{"formula": "Ru3Ni", "sg": "Pmm2", "xc": "CHGNet 0.3.0 (machine-learned potential)", "unit cell volume (4 atoms) [Å³]": 53.11}
{"formula": "SrAl2Si2", "sg": "I4/mmm", "xc": "r2SCAN", "unit cell volume [Å³]": 213.3, "number of formula units Z": 2}
{"formula": "NbZrC2", "sg": "P4/mmm", "xc": "r2SCAN", "unit cell volume (Z = 1) [Å³]": 48.34}
{"formula": "chalcopyrite CuAlSe2", "xc": "PET-OMAD-S+D3(BJ) (machine-learned potential)", "unit cell volume [Å³]": 329.9, "number of atoms in the cell": 16}
{"formula": "BiSc3(BO3)4", "sg": "R3", "xc": "r2SCAN", "unit cell volume (hexagonal axes) [Å³]": 659.4, "number of formula units Z": 3}
{"formula": "FeRhPd", "sg": "P4/nmm", "xc": "PET-OMat-S (machine-learned potential)", "unit cell volume [Å³]": 78.44, "number of atoms in the cell": 6}
{"formula": "TiSiGeNbO8", "sg": "I-4m2", "xc": "PBEsol", "unit cell volume [Å³]": 253.8, "number of atoms in the cell": 24}
{"formula": "ordered Ba0.5Ca0.5S", "sg": "P63/mmc", "xc": "PBEsol", "unit cell volume (8 atoms) [Å³]": 212.2}
{"formula": "SrAg3", "sg": "R-3m", "xc": "HSE06", "unit cell volume (hexagonal axes) [Å³]": 310.7, "number of atoms in the cell": 12, "volume per atom [Å³]": 25.89}
{"formula": "GePb5C2", "sg": "Pmm2", "xc": "HSE06", "unit cell volume [Å³]": 208.3, "number of atoms in the cell": 8}
{"formula": "InGaZnO4", "sg": "R3m", "xc": "MACE-MPA-0 (machine-learned potential)", "unit cell volume (hexagonal axes, 21 atoms) [Å³]": 256.4}
{"formula": "RuNi", "sg": "P4/mmm", "xc": "PBEsol", "unit cell volume [Å³]": 23.85, "number of atoms in the cell": 2}
{"formula": "P2S5", "sg": "Fdd2", "xc": "MACE-MPA-0 (machine-learned potential)", "remark": "doubtful: it relaxed to a cell whose proportions differ from the given one's by over 8%", "unit cell volume [Å³]": 1575, "number of atoms in the cell": 56}
{"formula": "ZnInGeAs3", "sg": "Cm", "xc": "r²SCAN+rVV10", "unit cell volume [Å³]": 289.8, "number of formula units Z": 2, "volume per atom [Å³]": 24.15}
{"formula": "Mg2InBi2", "sg": "P4/mbm", "xc": "r²SCAN+rVV10", "unit cell volume (Z = 2) [Å³]": 269.5}
{"formula": "CaLaInGa", "sg": "F-43m", "xc": "MACE-MPA-0 (machine-learned potential)", "unit cell volume (16 atoms) [Å³]": 440.7}
{"formula": "Co4InBi", "sg": "P-6m2", "xc": "PBEsol", "unit cell volume [Å³]": 83.94, "number of formula units Z": 1}
{"formula": "In4SbS8", "sg": "Cm", "xc": "r²SCAN+rVV10", "unit cell volume [Å³]": 652.9, "number of formula units Z": 2}
{"formula": "Ag2Al", "sg": "Pnma", "xc": "PET-OMat-S (machine-learned potential)", "unit cell volume (Z = 4) [Å³]": 203.2, "volume per atom [Å³]": 16.94}
{"formula": "FrRbK2Cl4", "sg": "P2/m", "xc": "M06-SX", "unit cell volume [Å³]": 289.2, "number of atoms in the cell": 8}
{"formula": "Mn2Mo3O8", "sg": "P63mc", "xc": "r²SCAN+U", "unit cell volume [Å³]": 300.0, "number of atoms in the cell": 26}
{"formula": "Y3PSe2", "sg": "P-3m1", "xc": "r2SCAN", "unit cell volume (Z = 1) [Å³]": 141.5, "volume per atom [Å³]": 23.59}
{"formula": "Ta3S2", "sg": "I4/mmm", "xc": "HSE06+D3(BJ)", "unit cell volume [Å³]": 153.1, "number of atoms in the cell": 10}
{"formula": "Ag2ClI", "sg": "I-42d", "xc": "r2SCAN", "unit cell volume [Å³]": 492.6, "number of formula units Z": 4}
{"formula": "SrMgSbH", "sg": "P3m1", "xc": "MACE-MPA-0 (machine-learned potential)", "unit cell volume [Å³]": 92.60, "number of formula units Z": 1, "volume per atom [Å³]": 23.15}
{"formula": "Eu4MgC3P2", "sg": "I-4m2", "xc": "r2SCAN", "unit cell volume [Å³]": 409.6, "number of atoms in the cell": 20, "volume per atom [Å³]": 20.48}
{"formula": "MoC", "sg": "P213", "xc": "r2SCAN", "unit cell volume [Å³]": 83.12, "number of formula units Z": 4}
{"formula": "CdGa2S4", "sg": "C2/m", "xc": "r2SCAN", "unit cell volume (14 atoms) [Å³]": 319.2}
{"formula": "SrCaNiZn", "sg": "R3m", "xc": "AM05", "unit cell volume (hexagonal axes, 12 atoms) [Å³]": 328.2}
{"formula": "HfTi3O8", "sg": "P-42m", "xc": "PBEsol", "unit cell volume [Å³]": 119.1, "number of formula units Z": 1, "volume per atom [Å³]": 9.922}
{"formula": "Ba3NF3", "sg": "P21/m", "xc": "r2SCAN", "unit cell volume (14 atoms) [Å³]": 319.3}
{"formula": "TiIr3", "sg": "R-3m", "xc": "LDA", "unit cell volume (hexagonal axes) [Å³]": 165.9, "number of formula units Z": 3}